GaRh$_2$Zn (Fm-3m); HSE06 hybrid DFT; unit cell volume (Z = 4) 213.5 Å³
Ag$_2$PbSnTe$_4$ (Fmm2); vdW-DF2; unit cell volume (32 atoms) 1307 Å³; volume per atom 40.83 Å³
Si$_2$Sn (I4/mmm); MACE-MPA-0 (machine-learned potential); unit cell volume (6 atoms) 118.9 Å³; volume per atom 19.82 Å³
CdHgZn2S4 (Fmm2); DFT (PBEsol); unit cell volume 704.2 Å³; number of formula units Z 4
Fe$_2$O$_3$S$_3$Y$_2$ (P-4m2); DFT (PBEsol); unit cell volume 148.5 Å³; number of formula units Z 1
IrMn$_3$ (P6$_3$/mmc); r2SCAN meta-GGA; unit cell volume (Z = 2) 113.0 Å³; volume per atom 14.13 Å³
IIn$_4$SSe$_2$ (Cm); rev-vdW-DF2; unit cell volume 472.9 Å³; number of formula units Z 2
hcp Mg (P63/mmc); r2SCAN meta-GGA; unit cell volume 45.14 Å³; number of atoms in the cell 2
LuNaTe$_2$ (P6$_3$/mmc); PET-OMAD-S (machine-learned potential); unit cell volume (8 atoms) 243.8 Å³
N$_4$SiSnZn$_2$ (Pmn2$_1$); r2SCAN+rVV10; unit cell volume 186.4 Å³; number of formula units Z 2
CrISe (P2$_1$/m); r2SCAN+rVV10; unit cell volume (Z = 2) 161.3 Å³
ScZr3 (Pm-3m); r2SCAN meta-GGA; unit cell volume 93.68 Å³; number of atoms in the cell 4
Nb (Im-3m); BEEF-vdW; unit cell volume 36.41 Å³; number of atoms in the cell 2
BeTe (F-43m); r2SCAN+D3(BJ)-ATM; unit cell volume 178.4 Å³; number of formula units Z 4; volume per atom 22.30 Å³
AuErGe (P6$_3$mc); DFT (PBE); unit cell volume (Z = 2) 124.6 Å³; volume per atom 20.77 Å³
GaIn$_3$Te$_6$ (R3); DFT (PBEsol); unit cell volume (hexagonal axes) 921.4 Å³; number of atoms in the cell 30
CdFe$_2$O$_6$Sr$_3$ (C2/m); SevenNet-l3i5 (machine-learned potential); unit cell volume (Z = 2) 355.7 Å³
As$_2$Ga$_5$P$_3$ (Cm); GFN1-xTB (tight binding); unit cell volume 460.3 Å³; number of formula units Z 2; volume per atom 23.01 Å³
MoRh$_8$W$_3$ (P-1); DFT (PBEsol); unit cell volume 337.2 Å³; number of formula units Z 2; volume per atom 14.05 Å³
mercury(I) tungstate (C2/c); r2SCAN meta-GGA; unit cell volume 458.9 Å³; number of atoms in the cell 28
AlGa$_3$NSb$_3$ (R3m); LAK; unit cell volume (hexagonal axes) 628.7 Å³; number of formula units Z 3
Hf$_2$Mg$_2$Ti (I4/mmm); r2SCAN meta-GGA; unit cell volume (Z = 2) 212.4 Å³; volume per atom 21.24 Å³
HgNa$_2$SeSiTe$_3$ (Cm); DFT-LDA; unit cell volume 462.5 Å³; number of formula units Z 2
BiGaSn (I4mm); PET-OMAD-S (machine-learned potential); unit cell volume 149.7 Å³; number of formula units Z 2